Ga2Te2S in Cc, #9 by r²SCAN+rVV10 → bulk modulus K 30 GPa
Zn6AuNiRh4 in I4/mmm, #139 by GGA-PBEsol → DOS near EF (about ±0.4 eV) 0.460 states/eV per atom
CuSnN2H12O6 in P-1, #2 by r²SCAN+rVV10 → stiffness matrix element C44 10.2 GPa, stiffness matrix element C55 21.9 GPa, stiffness matrix element C66 16.5 GPa, stiffness matrix element C14 -0.9 GPa, stiffness matrix element C15 12.0 GPa, stiffness matrix element C16 4.4 GPa
ZnNi3N in Cmcm, #63 by r²SCAN with the coupling to phonons → Sommerfeld coefficient γ (r2SCAN, SOC-corrected where applicable) 4.82 mJ/(mol K²)
zinc-blende GaAs, vacancy–In defect pair (V(Ga)–In(Ga)) by r²SCAN (remark: In_Ga–v_Ga can rearrange into a lower defect) → charge-state transition level (0/-) referenced to the VBM 0.10 eV, charge-state transition level (-/2-) referenced to the VBM 0.32 eV, charge-state transition level (2-/3-) referenced to the VBM 0.60 eV
Al5InP2As4 in P3m1, #156, biaxial ε∥ = -1.5%, (0001) plane by SevenNet-0 (machine-learned potential) → cell volume per atom 23 Å3/atom
As5Te7I in Cm, #8, holes by HSE06 + SOC → maximum PF/τ at 300 K 11 ×10¹⁰ W/(m K² s), maximum PF/τ at 600 K 17 ×10¹⁰ W/(m K² s), maximum PF/τ at 900 K 22 ×10¹⁰ W/(m K² s)
Al3Mn2Nb3 in Immm, #71 by r²SCAN → total magnetic moment per atom 0.0 μB per atom
U3Si2 in P4/mbm, #127 by r²SCAN → maximum sphere-projected spin moment 2.13 Bohr magnetons, altermagnetic stabilisation energy, min E_other − min EAM -32 meV per magnetic atom
diamond-cubic Ge in Fd-3m, Cr on Ge's site by r²SCAN with HSE06 band edges (remark: further charges may be stable) → unpaired electron count at charge 0 2, unpaired electron count at charge -1 3
InBaAsO in Pmc2_1, #26 by r²SCAN+rVV10 → EFG tensor eigenvalue Vzz for Ba 7.90 ×10²¹ V/m², asymmetry parameter η of the Ba EFG tensor 0.77, Ba quadrupolar coupling constant CQ (absolute value) 45.1 MHz, highest pure quadrupole resonance frequency of barium 24.7 MHz, EFG tensor eigenvalue Vzz for In -11.4 ×10²¹ V/m², asymmetry parameter η of the In EFG tensor 0.82
B19 CdAu (001) surface by r²SCAN → γ_surf 0.7 J/m^2
MnSr2TeO6 (001) surface in I4/m, #87, outermost layer half a plane of Sr, subsurface O, from the bulk band edges by HSE06 → valence band maximum below the vacuum level 3.6 eV
1L-BN/1L-MgPSe3 by HSE06 with r²SCAN's spin-orbit shift → theoretical energy gap of MgPSe3 3.04 eV, theoretical energy gap of BN 5.65 eV
HgCaAsCl in R-3m, #166 by r²SCAN+D3(BJ) → lowest zone-center optical phonon frequency (negative if imaginary) 26.74 cm-1
La3SiN4F in Pnma, electrons by r²SCAN + SOC → S (300 K, doping 1e+18 cm⁻³) -548 μV/K, S (300 K, doping 1e+19 cm⁻³) -351 μV/K, S (300 K, doping 1e+20 cm⁻³) -168 μV/K, S (300 K, doping 1e+21 cm⁻³) -49 μV/K
In4CdAs4Se in R3m, #160, holes by HSE06 + SOC → maximum PF/τ at 300 K 4.2 ×10¹⁰ W/(m K² s), maximum PF/τ at 600 K 13 ×10¹⁰ W/(m K² s)
SnK4O4 in P-1, #2, K self-interstitial by r²SCAN with HSE06 band edges → charge-state transition level (+/0) referenced to the VBM 3.89 eV, charge-state transition level (+/0) under the CBM 0.12 eV
Pt4Te4SSe3 in Cm, #8, with the lattice vectors of Sn4Te4SSe3 by rVV10 → lowest zone-center optical phonon frequency (negative if imaginary) 65.10 cm-1
InP(111)B on top of La2O2S(0001) by r²SCAN+rVV10 with HSE06 band edges → valence band step from La2O2S to InP 1.23 eV, conduction band step from La2O2S to InP -1.47 eV
MnMg2TeO6 in P1, #1, FM configuration by optPBE-vdW → total magnetic moment per atom 0.5 μB per atom
MgCuNaF6 in P312, #149 by r²SCAN → mh (∥ ab) 23 m0
2H-YCuO2 in P63/mmc, +1% biaxial strain in the (0001) plane by GGA-PBEsol → lowest zone-center optical phonon frequency (negative if imaginary) 37.27 cm-1, average ε∞ 5.044, long-wavelength index of refraction (isotropic average) 2.246, birefringence (ne − no) -0.137
AlGa3Sb4 in P-43m, #215 by r²SCAN+rVV10 → vibrational free energy at 50 K 29 meV per atom, vibrational free energy at 100 K 24 meV per atom, vibrational free energy at 200 K 2 meV per atom, vibrational free energy at 298 K -31 meV per atom, vibrational free energy at 600 K -174 meV per atom, vibrational free energy at 1000 K -423 meV per atom